Computed values

tetragonal PbTiO3 [P4mm]
functional: DFT-PBEsol
remark: doubtful
lattice constant c: 4.173 Å
shortest distance from Pb to another atom: 2.517 Å
experimental value: a = 3.902, c = 4.143 Å (tetragonal perovskite)